Q: What does r²SCAN+rVV10 with HSE06 band edges give for monolayer GaS on Td-MoTe2 (remark: this method failed a lab check: a barrier's change between two contacts, against spectra)?
A: The n-SBH is 1.216 eV and the p-SBH is 2.058 eV.

Task: estimate the hybrid DFT (HSE06) result for an O substitutional on P (O_P) in AlInP2 [No. 122].
Answer: (−/+) thermodynamic transition level above the valence band edge 1.29 eV and (−/+) thermodynamic transition level below the conduction band edge 1.07 eV